[r²SCAN+rVV10] perovskite LaLuO3 (001) on top of cubic RuAl (110) (remark: this method missed its lab check): static dielectric constant ε⊥ of the film perpendicular to its plane = 29.5